{"compound": "rubidium potassium fluoride Rb4KF6", "space_group": "R-3c", "method": "r2SCAN", "E_hull [meV per atom]": 66, "E_coh [eV/atom]": 3.42, "electronic density of states at the Fermi level N(EF) [per eV per atom]": 1.07, "γ_band [mJ/(mol K²)]": 27.8, "mass density [g/cm3]": 3.56}
{"compound": "rubidium cerium mercury sulfide Rb3Ce2HgS6", "space_group": "C2/m", "method": "r2SCAN+rVV10", "E_hull [meV per atom]": 45, "E_coh [eV/atom]": 4.16, "electronic density of states at the Fermi level N(EF) [per eV per atom]": 0.90, "γ_band [mJ/(mol K²)]": 25.4, "mass density [g/cm3]": 4.52, "formation energy per atom including spin-orbit coupling [eV/atom]": -1.626}